DFT results

vdW-DF2 predicts that NaLa2TlSe3S (P1) (remark: doubtful: it includes the strain energy of another functional's geometry) has an energy relative to the Pm ordering of 5.416 meV atom⁻¹.